r2SCAN meta-GGA gives Sc3ZnAl2 in #123 (+3% biaxial strain in the (110) plane) a lowest optical phonon at the zone centre (negative if imaginary) of 110.8 cm⁻¹.
BEEF-vdW predicts that NaAgZnS2 in P3m1 has a lowest optical phonon at the zone centre (negative if imaginary) of 38.99 cm⁻¹.
r2SCAN meta-GGA gives ordered Ga0.2Al0.8Sb in #82 a lowest optical phonon at the zone centre (negative if imaginary) of 79.43 cm⁻¹, a mean electronic relative permittivity of 10.99 and a long-wavelength refractive index (mean over directions) of 3.315.
HISS predicts that Zr2N2Se in P63/mmc (+1% biaxial strain in the (0001) plane) has a lowest optical phonon at the zone centre (negative if imaginary) of 73.09 cm⁻¹.
PET-MAD-S 1.6 (machine-learned potential) gives NaCuMgSnSe4 in #82 a lowest optical phonon at the zone centre (negative if imaginary) of 52.66 cm⁻¹.
PET-MAD-S 1.6 (machine-learned potential) gives LaScO3 in #187 (on the lattice of LaYO3) a lowest optical phonon at the zone centre (negative if imaginary) of -127.3 cm⁻¹.
HSE06+D3 predicts that LaFClI in R3m (-1.5% biaxial strain in the (0001) plane) has a lowest optical phonon at the zone centre (negative if imaginary) of 79.97 cm⁻¹.
DFT (PBEsol) predicts that LiSrSb in #129 has a lowest optical phonon at the zone centre (negative if imaginary) of 73.27 cm⁻¹.